Calculated properties

Ho2CuSb4 (P42/nmc, tetragonal) by PBEsol with Hubbard-I f levels -> theoretical Hubbard-I band gap, where it vanishes or is determined by a 4f level 0.0 eV